DFT results

1. LaPdAgSn₂ (space group P4/nmm): r2SCAN volume of the conventional unit cell 235.5 Å³, number of atoms in the cell 10, volume per atom 23.55 Å³
2. Mg₇Rh₂In₂ (space group Immm): r2SCAN volume of the conventional unit cell 433.8 Å³, number of formula units Z 2
3. Bi2ZnTiO6 (space group P312): r2SCAN+D4 volume of the conventional unit cell 137.8 Å³, number of formula units Z 1, volume per atom 13.78 Å³
4. ZnSiN2 (space group R3m): MACE-MPA-0 (machine-learned potential) volume of the conventional unit cell (hexagonal axes) 130.3 Å³, number of atoms in the cell 12, volume per atom 10.86 Å³
5. Zr2GeSiO8 (space group I-4): r2SCAN volume of the conventional unit cell 245.3 Å³, number of formula units Z 2
6. LaAg₂Zn (space group Cmcm): r2SCAN volume of the conventional unit cell (16 atoms) 359.2 Å³
7. BaSn₂I₆ (space group R3̄m): rVV10 volume of the conventional unit cell (hexagonal axes, 27 atoms) 1193 Å³
8. ScAlGa₆O₁₂ (space group P1): PBE volume of the conventional unit cell 221.8 Å³, number of formula units Z 1, volume per atom 11.09 Å³
9. CuTi₂Sb₃ (space group P4̄m2): HSE06 volume of the conventional unit cell (6 atoms) 117.3 Å³, volume per atom 19.55 Å³
10. La2InN (space group Cmcm): r2SCAN volume of the conventional unit cell 390.1 Å³, number of atoms in the cell 16
11. BeAg₂SnTe₂Se₂ (space group C2): CAM-B3LYP volume of the conventional unit cell 445.8 Å³, number of atoms in the cell 16
12. Hg₂SnGeP₄ (space group I4̄): PBEsol volume of the conventional unit cell 376.7 Å³, number of formula units Z 2